First-principles data

cubic Cs2AgCeI6 [#225] by r2SCAN+U (remark: the magnetic order is undecided) → magnetic moment per formula unit 1.0 μB
KSc18Te21 [P-62m] by r2SCAN+rVV10 → magnetic moment per formula unit 0.00 μB
Pd2TiO6 [P42/mnm] by r2SCAN+U → magnetic moment per formula unit 0.00 μB
LiCaLuMgS4 [P2/m] by PBEsol → magnetic moment per formula unit 0.00 μB
triclinic Ba5HTe2F7 [#1] by r2SCAN+rVV10 → magnetic moment per formula unit 0.00 μB
tetragonal Mn5SiB2 [#140] by r2SCAN → magnetic moment per formula unit 9.7 μB
monoclinic NaLi2BeAlS4 [#5] by r2SCANh → magnetic moment per formula unit 0.00 μB
ScSbO4 [I41md] by r2SCAN → magnetic moment per formula unit 0.00 μB